Computed values

r²SCAN gives InGa$_{2}$ScO$_{6}$ (space group C2/c) a volume of the unit cell (40 atoms) of 485.1 Å³.
r²SCAN gives WAs2 (space group C2/m) a cell volume V of 204.1 Å³ and a number of formula units Z of 4.
SevenNet-l3i5 (machine-learned potential) predicts that Nb2W2CN3 (space group Pm) has a cell volume V (Z = 1) of 86.66 Å³ and a volume per atom of 10.83 Å³.
r²SCAN+rVV10 predicts that FeSr$_{3}$BaO$_{5}$ (space group Pmmm) has a unit cell volume of 331.0 Å³ and a number of formula units Z of 2.
r²SCAN+rVV10 gives HgAg$_{3}$I$_{3}$ (space group C2/m) a cell volume (28 atoms) of 977.8 Å³ and a volume per atom of 34.92 Å³.
r²SCAN+rVV10 predicts that ThLa$_{2}$Si$_{2}$ (space group P4/mbm) has a unit cell volume of 270.6 Å³, a number of atoms in the cell of 10 and a volume per atom of 27.06 Å³.
r²SCAN predicts that InScLu (space group P4/nmm) has a volume of the unit cell of 154.6 Å³, a number of formula units Z of 2 and a volume per atom of 25.77 Å³.
GGA-PBEsol gives In5GaSb3As3 (space group Cm) a cell volume V (Z = 2) of 728.4 Å³.
r²SCAN predicts that BaCaPCl (space group R3m) has a unit cell volume (hexagonal axes) of 364.9 Å³, a number of formula units Z of 3 and a volume per atom of 30.41 Å³.
r²SCAN predicts that Al$_{16}$Pd$_{7}$Sc$_{6}$ (space group Fm$\bar{3}$m) has a unit-cell volume of 1911 Å³, a number of formula units Z of 4 and a volume per atom of 16.47 Å³.
HSE06+D3 predicts that claudetite I (As$_{2}$O$_{3}$) has a volume of the conventional unit cell of 305.0 Å³, a number of formula units Z of 4 and a volume per atom of 15.25 Å³.
r²SCAN gives V$_{3}$GeN (space group Cmcm) a cell volume V of 234.5 Å³, a number of formula units Z of 4 and a volume per atom of 11.73 Å³.